| crystal | space group | case | method | remark | result |
|---|---|---|---|---|---|
| Li$_{2}$Sn(OH)$_{6}$·2H$_{2}$O | P2$_{1}$/c | - | r²SCAN | - | bulk modulus 36 GPa |
| Mg1 O3 Se1 | Pnma | Mg-site Eu | r2SCAN with HSE06 band edges | further charges may be stable | transition level above valence band (+1/0) 2.39 eV; transition level below conduction band (+1/0) 3.23 eV; transition level above valence band (0/-2) 4.11 eV; transition level below conduction band (0/-2) 1.50 eV |
| F6 O4 S1 Te2 | P2$_{1}$2$_{1}$2$_{1}$ | - | r2SCAN + spin-orbit coupling | - | r2SCAN gap with the coupling 4.55 eV |
| Ga1 O4 V1 | F$\bar{4}$3m | - | GGA-PBEsol | - | lowest optical phonon at the zone centre (negative if imaginary) -49.58 cm⁻¹; mean electronic relative permittivity 2.722; long-wavelength refractive index (mean over directions) 1.650; birefringence (extraordinary less ordinary index) 0.000 |